Computed values

Compound, Symmetry, Theory, Result
CuS, P6_3mc, PET-OMat-S (machine-learned potential), cell volume 282.0 Å³; number of atoms in the cell 16
YScAl2C2O2, R-3m, DFT (r2SCAN), cell volume (hexagonal axes) 298.6 Å³; number of atoms in the cell 24; volume per atom 12.44 Å³
blue gold (AuIn2), -, DFT-PBEsol, cell volume (Z = 4) 278.9 Å³
AgAu, Pmma, DFT (r2SCAN), cell volume 69.79 Å³; number of atoms in the cell 4; volume per atom 17.45 Å³
Ta2O5, I4/mmm, PET-OMat-S (machine-learned potential), cell volume (14 atoms) 269.8 Å³
ZrNbN2, P4/mmm, PET-MAD-S 1.6 (machine-learned potential), cell volume (4 atoms) 45.97 Å³
Au4CuGaAs, P4/mmm, DFT (r2SCAN), cell volume (Z = 1) 123.1 Å³
tetragonal SrC2, I4/mmm, DFT (r2SCAN), cell volume (Z = 2) 114.6 Å³
AuSe, P6_3mc, PBE+D3(BJ), cell volume (Z = 2) 100.4 Å³; volume per atom 25.09 Å³
Cs3RbCu2P2, Pm, vdW-DF2, cell volume 280.0 Å³; number of atoms in the cell 8
CsSc3O5, Pnma, DFT (r2SCAN), cell volume (Z = 4) 518.8 Å³
Mn4Al, P4_12_12, DFT (r2SCAN), cell volume 273.4 Å³; number of atoms in the cell 20